* C₁₁H₁₁CuNO₇ [P1̄]: r2SCAN+rVV10 shifted to the HSE06 gap refractive index at 589 nm (nearly perpendicular to the bc plane) 1.56, refractive index at 589 nm (at 46° from b) 1.87, refractive index at 589 nm (at 29° from c) 2.08
* IrLaGe [P2₁3]: r²SCAN reflectance (450 nm) 47 %, reflectance (550 nm) 50 %, reflectance (633 nm) 51 %, reflectance (650 nm) 52 %